DFT results

alpha-HfNBr by r2SCAN+rVV10 -> unit cell volume 126.0 Å³, number of atoms in the cell 6, volume per atom 21.00 Å³
MoWN [Imma] by r2SCAN -> conventional cell volume (12 atoms) 145.6 Å³
InHg$_{2}$Y$_{3}$ [P4/mmm] by r2SCAN -> conventional cell volume (6 atoms) 154.9 Å³
half-Heusler PdScSb [F$\bar{4}$3m] by r2SCAN -> unit-cell volume (Z = 4) 255.1 Å³, volume per atom 21.26 Å³
CsTi(C$_{2}$O$_{4}$)$_{2}$·5H$_{2}$O [P2$_{1}$/m] by r2SCAN+U+rVV10 -> volume of the unit cell 562.6 Å³, number of atoms in the cell 58
scheelite-type WCaO$_{4}$ by PET-OMAD-S (machine-learned potential) -> cell volume 307.3 Å³, number of atoms in the cell 24
W$_{4}$NbTa [P$\bar{1}$] by PET-OMAD-S (machine-learned potential) -> unit cell volume (12 atoms) 195.3 Å³, volume per atom 16.27 Å³
ZnMgO$_{2}$ [P3m1] by SevenNet-l3i5 (machine-learned potential) -> unit cell volume 98.56 Å³, number of formula units Z 2, volume per atom 12.32 Å³
Al$_{3}$Cr [Pm$\bar{3}$m] by MACE-MPA-0 (machine-learned potential) -> conventional cell volume (4 atoms) 58.95 Å³, volume per atom 14.74 Å³
CuAgPt [I4mm] by PET-OMAD-S (machine-learned potential) -> cell volume V 85.70 Å³, number of formula units Z 2
NiFe [P4mm] by EAM (force field) -> unit cell volume 84.07 Å³, number of atoms in the cell 8
Ir$_{2}$Ru$_{4}$Sc$_{3}$Hf$_{3}$ [P4/mmm] by SevenNet-l3i5 (machine-learned potential) -> unit-cell volume 202.3 Å³, number of formula units Z 1
CuHgBeS$_{3}$ [Imm2] by PET-OMat-S (machine-learned potential) -> unit cell volume (12 atoms) 228.8 Å³, volume per atom 19.07 Å³
SnMgTe$_{2}$ [R$\bar{3}$m] by MACE-MPA-0 (machine-learned potential) -> unit-cell volume (hexagonal axes, 12 atoms) 359.4 Å³, volume per atom 29.95 Å³
ZnTi$_{2}$N MAX phase by PET-MAD-S 1.6 (machine-learned potential) -> cell volume (8 atoms) 102.8 Å³
Ti<sub>4</sub>MoWAl<sub>6</sub> [C2/m] by PET-OMat-S (machine-learned potential) -> unit cell volume (24 atoms) 379.9 Å³, volume per atom 15.83 Å³
Ru$_{12}$CrGe$_{10}$As [P3] by r2SCAN -> volume of the conventional unit cell (24 atoms) 342.5 Å³, volume per atom 14.27 Å³
AlEuLiF$_{6}$ [P2$_{1}$/c] by r2SCAN -> cell volume V 446.4 Å³, number of atoms in the cell 36
Cr$_{7}$PrTbP$_{4}$ [Pmn2$_{1}$] by PBE -> conventional cell volume (26 atoms) 388.7 Å³
SrHfO3 [Cmcm] by MACE-MPA-0 (machine-learned potential) -> cell volume (20 atoms) 274.7 Å³
WCu [Cmme] by LDA -> unit cell volume (8 atoms) 107.4 Å³
ZnHgSe2 [Cm] by PBEsol+D3 -> unit cell volume 394.3 Å³, number of atoms in the cell 16
AlMoTiN [P$\bar{6}$m2] by LDA -> volume of the unit cell (Z = 2) 101.2 Å³
CuKH$_{2}$ [I4/mcm] by r2SCAN+rVV10 -> unit cell volume (Z = 4) 241.0 Å³, volume per atom 15.06 Å³
FeNaPO$_{4}$ [Pna2$_{1}$] by r2SCAN+U -> unit-cell volume (28 atoms) 397.9 Å³
Ge$_{5}$Si$_{3}$ [Pm] by GFN1-xTB (tight binding) -> unit-cell volume (8 atoms) 187.5 Å³
AlNb$_{2}$N [P6$_{3}$/mmc] by r2SCAN -> unit cell volume (8 atoms) 111.5 Å³, volume per atom 13.94 Å³
AgRhBaAs$_{2}$ [I$\bar{4}$m2] by PBE -> conventional cell volume (Z = 2) 229.1 Å³
NiFe$_{3}$Ta$_{2}$ [R$\bar{3}$m] by PET-OMat-S (machine-learned potential) -> unit cell volume (hexagonal axes) 234.6 Å³, number of formula units Z 3
BiFeCl [Pmn2$_{1}$] by SevenNet-l3i5 (machine-learned potential) -> cell volume (Z = 2) 130.5 Å³
SiO$_{2}$ [C2/m] by r2SCAN+rVV10 -> unit-cell volume 1751 Å³, number of formula units Z 40, volume per atom 14.59 Å³
N4IBr3Cl4 [P-1] by HSE06+D3(BJ) -> cell volume (12 atoms) 343.8 Å³